Calculated properties

monoclinic thorium dicarbide
functional: r²SCAN+rVV10
highest plasma frequency of any direction: 6.80 eV
difference between the highest and the lowest plasma frequency: 3.04 eV